First-principles data

Task: estimate the r2SCAN+rVV10 result for Sn(IO3)4 [P-1].
Answer: single-layer ionization energy (IE) 6.92 eV, monolayer electron affinity χ 3.53 eV, layer thickness between outermost atomic planes 6.83 angstrom, layer-to-layer distance in the crystal 8.33 angstrom and minimum interlayer atom–atom distance 2.60 angstrom